First-principles data

DFT (r2SCAN) run on Cu2HgSiSe3S (Cm), self-trapped hole (remark: no self-trapped carrier was found) finished: trapping energy = 0.00 eV